Calculated properties

1. nickel hydrazinium sulfate (space group No. 2): r2SCAN+U+rVV10 and HSE06 strongest infrared line 3040 cm-1, strongest infrared line's intensity 3116 km/mol, total infrared intensity 17060 km/mol, highest polar longitudinal frequency 3466 cm-1
2. SnGeO₄ (space group No. 65): DFT (r2SCAN) strongest infrared line 418 cm-1, strongest infrared line's intensity 1506 km/mol, total infrared intensity 4809 km/mol, highest polar longitudinal frequency 821 cm-1
3. PtLi₈O₆ (space group No. 148): DFT (r2SCAN) strongest infrared line 576 cm-1, strongest infrared line's intensity 4075 km/mol, total infrared intensity 7932 km/mol, highest polar longitudinal frequency 770 cm-1
4. CoLaF₅ (space group No. 15): r2SCAN+U and HSE06 strongest infrared line 443 cm-1, strongest infrared line's intensity 700 km/mol, total infrared intensity 2059 km/mol, highest polar longitudinal frequency 591 cm-1
5. CaSr₂Ba₃S₆ (space group No. 12): r2SCAN+rVV10 and r2SCAN strongest infrared line 175 cm-1, strongest infrared line's intensity 887 km/mol, total infrared intensity 4555 km/mol, highest polar longitudinal frequency 287 cm-1
6. SrTiTeO6 (space group P-31c): DFT (r2SCAN) strongest infrared line 431 cm-1, strongest infrared line's intensity 2049 km/mol, total infrared intensity 7792 km/mol, highest polar longitudinal frequency 736 cm-1
7. AuEu₃O₆ (space group No. 2): PBEsol+U strongest infrared line 313 cm-1, strongest infrared line's intensity 1312 km/mol, total infrared intensity 7375 km/mol, highest polar longitudinal frequency 662 cm-1
8. BiYO₃ (space group No. 15): DFT (r2SCAN) strongest infrared line 399 cm-1, strongest infrared line's intensity 598 km/mol, total infrared intensity 4226 km/mol, highest polar longitudinal frequency 614 cm-1
9. RbH₃FPO₄ (space group No. 33): DFT (r2SCAN) strongest infrared line 2680 cm-1, strongest infrared line's intensity 2975 km/mol, total infrared intensity 16100 km/mol, highest polar longitudinal frequency 2883 cm-1
10. MgZnCo4S8 (space group F-43m): DFT (r2SCAN) strongest infrared line 429 cm-1, strongest infrared line's intensity 320 km/mol, total infrared intensity 1168 km/mol, highest polar longitudinal frequency 431 cm-1
11. SrSiO3 (space group P212121): DFT (r2SCAN) strongest infrared line 992 cm-1, strongest infrared line's intensity 524 km/mol, total infrared intensity 3011 km/mol, highest polar longitudinal frequency 1100 cm-1
12. stannite-type copper magnesium tin sulfide: DFT (r2SCAN) strongest infrared line 337 cm-1, strongest infrared line's intensity 853 km/mol, total infrared intensity 1914 km/mol, highest polar longitudinal frequency 370 cm-1
13. Mo₂WS₆ (space group No. 187): r2SCAN+rVV10 and r2SCAN strongest infrared line 385 cm-1, strongest infrared line's intensity 76.5 km/mol, total infrared intensity 92.6 km/mol, highest polar longitudinal frequency 472 cm-1
14. Y₄Na₅Si₄O₁₆F (space group No. 82): DFT (r2SCAN) strongest infrared line 931 cm-1, strongest infrared line's intensity 3309 km/mol, total infrared intensity 18148 km/mol, highest polar longitudinal frequency 1037 cm-1
15. MgB2C2 (space group Pnnm): DFT (r2SCAN) strongest infrared line 1160 cm-1, strongest infrared line's intensity 2271 km/mol, total infrared intensity 5640 km/mol, highest polar longitudinal frequency 1275 cm-1
16. V₂SrO₅ (space group No. 59): r2SCAN+U and HSE06 strongest infrared line 539 cm-1, strongest infrared line's intensity 1850 km/mol, total infrared intensity 6365 km/mol, highest polar longitudinal frequency 1015 cm-1